First-principles data

## Pt₅RhSc₄ in C2/m
r²SCAN results
cell volume per atom: 17 A^3/atom

## Al₂SrTe₄ in P4/nbm, (101)-oriented surface, 7.7 Å thick film
BLYP results
conduction band minimum below the vacuum level: 3.3 eV

## SnCuPd₂ in P4/mmm
rev-vdW-DF2 results
remark: without LO-TO splitting
ω_max(Γ): 199 cm⁻¹

## W₂TaTi in F-43m
rVV10 results
ΔEf: 0.0 eV per atom

## Ga₃Zn₂Sc₂ in Cmcm
r²SCAN results
ħω_p (intraband, unscreened): 3.19 eV
minimum unscreened ħω_p over polarizations: 2.50 eV
position of the lowest plasmon resonance: 14.20 eV
absorptance averaged over the solar spectrum in the opaque limit: 44 %
luminous transmittance of a 10 nm thick film: 19 %
width of the photon-energy range with hyperbolic dispersion: 0.00 eV

## SnLa₄PSe₂ in P2/m
r2SCAN+rVV10 results
R(450 nm): 32 %
R(550 nm): 29 %
R(633 nm): 29 %
R(650 nm): 30 %

## PtPdRhW in P4mm
r²SCAN results
EFG asymmetry parameter η at the W site: 0.00
EFG Vzz (Rh): 3.60 ×10²¹ V/m²
EFG asymmetry parameter η at the Rh site: 0.00
EFG Vzz (Pd): 1.28 ×10²¹ V/m²
EFG asymmetry parameter η at the Pd site: 0.00

## ScRh2Sb in P4/mmm
r²SCAN results
EFG Vzz (Sb): 6.68 ×10²¹ V/m²
EFG asymmetry parameter η at the Sb site: 0.00
magnitude of the Sb quadrupole coupling constant: 87.8 MHz
maximum antimony nuclear quadrupole resonance (NQR) frequency: 26.3 MHz